According to r²SCAN, ScNbO₄ (P4̄m2) has a conventional cell volume (6 atoms) of 63.55 Å³ and a volume per atom of 10.59 Å³.
At the PET-OMAD-S (machine-learned potential) level, ordered ScZn₀.₅Cd₀.₅ (Fm3̄m) shows a volume of the conventional unit cell (16 atoms) of 314.7 Å³.
According to HSE06, GeSi7 (R3m) has a unit cell volume (hexagonal axes, 24 atoms) of 490.1 Å³.
According to PBEsol, Mo₄Au₃O₁₂ (Im3̄) has a cell volume (38 atoms) of 444.6 Å³ and a volume per atom of 11.70 Å³.
According to PBEsol, In₂GaN₃ (I4/mmm) has a volume of the conventional unit cell of 139.0 Å³ and a number of formula units Z of 2.
At the MACE-MPA-0 (machine-learned potential) level, ordered In₀.₅Ga₀.₅Te (P4/mmm) shows a unit-cell volume (4 atoms) of 114.0 Å³ and a volume per atom of 28.49 Å³.
According to PET-MAD-S 1.6 (machine-learned potential), Ga₃AsSb₂ (Imm2) has a unit cell volume (Z = 2) of 320.9 Å³.
At the OFR2 level, Zr₂Ti₂GeSi (P4mm) shows a cell volume of 105.6 Å³ and a number of formula units Z of 1.
At the OFR2 level, Mg₃LiCu₂ (P4/mmm) shows a volume of the conventional unit cell (Z = 1) of 98.31 Å³.
At the PBEsol level, La₃Se₂S (Immm) shows a cell volume V of 315.6 Å³, a number of atoms in the cell of 12 and a volume per atom of 26.30 Å³.
According to r²SCAN+rVV10, K₂ZnCl₄ (Pnma) has a cell volume of 768.3 Å³ and a number of formula units Z of 4.
According to r²SCAN, TaMnNi2 (I-4m2) has a volume of the unit cell of 102.7 Å³, a number of atoms in the cell of 8 and a volume per atom of 12.84 Å³.
According to LDA, W3Ge2Si4 (C2/m) has a unit cell volume (18 atoms) of 245.7 Å³.
According to PBEsol, Pt7Li3 (C2/m) has a cell volume (Z = 2) of 279.4 Å³.
At the LDA level, α-TeO2 (P41212) shows a unit cell volume (Z = 4) of 165.8 Å³ and a volume per atom of 13.82 Å³.
According to r²SCAN+rVV10, SrI₂ (I4/m) has a cell volume (24 atoms) of 1325 Å³.
At the r²SCAN level, Ge₃SeTe₂ (Pmmn) shows a unit cell volume (12 atoms) of 309.9 Å³.
At the PET-OMAD-S (machine-learned potential) level, Zn₆HgTe₇ (R3m) shows a volume of the unit cell (hexagonal axes) of 1214 Å³, a number of formula units Z of 3 and a volume per atom of 28.90 Å³.
According to MACE-MPA-0+D3(BJ) (machine-learned potential), tetragonal ZrO₂ has a unit cell volume of 69.18 Å³ and a number of atoms in the cell of 6.
At the PET-MAD-S 1.6 (machine-learned potential) level, ordered Hf₀.₇₅Ti₀.₂₅O₂ (I4̄2m) shows a conventional cell volume (24 atoms) of 261.3 Å³.
According to HSE06, Hf2Co (I4/mcm) has a unit cell volume (12 atoms) of 215.2 Å³.
At the r²SCAN level, RbTaO₃ (R3m) shows a unit cell volume (hexagonal axes, Z = 3) of 199.0 Å³.
At the r²SCANh level, Ba₈Sr₈HfTi₁₅O₄₈ (I4mm) shows a unit cell volume of 1992 Å³ and a number of formula units Z of 2.
At the r²SCAN level, chalcopyrite AgAlS2 (I-42d) shows a unit cell volume (16 atoms) of 339.7 Å³ and a volume per atom of 21.23 Å³.